Calculated properties

Compound	Symmetry	Theory	Remark	Result
CsNaNpI6	P-31c	r2SCAN+U	-	total magnetization per formula unit 0.00 μB
C4 Co1 Li3	Immm	HSEsol	-	net magnetic moment 0.28 μB per formula unit
ThNBr	P4/nmm	rev-vdW-DF2	-	magnetic moment 0.00 μB per formula unit
Co3 Fe2 Ni1 Pt2	I-4m2	DFT-PBEsol	another spin order may be lower	total magnetization per formula unit 11.88 μB
NiCo2HfO6	R3	PBEsol+U	doubtful: the run may have ended in a false, metastable or unconverged electronic or spin state; another spin order may be lower	net magnetic moment 2.0 μB/formula unit
CaCuGeO4·H2O	P21/c	DFT (r2SCAN)	-	total magnetization 0.00 μB per formula unit
O16 Sn3 Ti5	P-4m2	r2SCAN+U	-	magnetic moment 0.00 μB/formula unit
NbTaV2O8	Pm	DFT (r2SCAN)	another spin order may be lower	total magnetic moment 4.00 μB per formula unit
Be5 I1 La2 Os2	P-3m1	r2SCAN+rVV10	-	total magnetic moment 0.00 μB per formula unit
Mo17 S36 Tc1	Amm2	r2SCAN+rVV10	-	magnetic moment 0.00 μB/formula unit
Fe1 Ru1 Si2 Y1	I-4m2	DFT (r2SCAN)	-	total spin moment 0.00 μB per formula unit
Ag2 In5 Sc4	P2/m	DFT (r2SCAN)	-	net moment per formula unit 0.00 μB
F6 Na1 V2	Pc	r2SCAN+U	the magnetic order is undecided	net moment per formula unit 5.00 μB
As2 P3 Y1	P-1	DFT (r2SCAN)	-	total magnetization 0.00 μB per formula unit
Ti2CuH2	I4/mmm	DFT (r2SCAN)	-	magnetic moment 0.00 μB/formula unit
VTa5Pt2	P-4m2	hybrid DFT (HSE06)	-	total magnetic moment per formula unit 1.07 μB
Fe4 Mg1 Mn2 N2 Zn1	I4/mmm	HSEsol	another spin order may be lower	magnetic moment 17.06 μB/formula unit
Ga1 Ir1 Sn1	P4/nmm	DFT (r2SCAN)	-	total magnetic moment 0.00 μB per formula unit
Mn1 Sn2	I4/mcm	AM05	-	magnetic moment 2.0 μB/formula unit
B2 Co1 Mn1	Pmc21	DFT (r2SCAN)	-	net magnetic moment 2.31 μB per formula unit
MnFeTe2	P-4m2	rev-vdW-DF2	other calculations of this phase find no net moment	total spin moment 3.80 μB/formula unit
Al1 C2 Fe2 Nb1	P63/mmc	DFT-PBEsol	-	magnetic moment per formula unit 0.00 μB
Co1 Ga1 Rh1 Zr1	F-43m	DFT (r2SCAN)	-	total spin moment 0.00 μB/formula unit
SCl2·H2O	P21	r2SCAN+D4	-	magnetic moment per formula unit 0.00 μB